First-principles data

r2SCAN+rVV10 run on SnZrTe4 (space group No. 36) finished: volume = 32.0 Å³/atom